Simulation summary

Calculations on Hf9N18Sc8Sr [#162] with r²SCAN yield a formation energy of -2.02 eV per atom.

With PBEsol, we obtain for thortveitite-type Ge2In2O7 [#12] a formation energy of -1.72 eV per atom.

With RPBE, we obtain for portlandite CaH2O2 a formation energy of -1.77 eV per atom. In the lab, it shows a formation enthalpy of -235.5 kcal/mol (CdI2 type, 298 K).

With r²SCAN, we obtain for AlLi6Sb3 [#11] a formation energy of -0.58 eV per atom.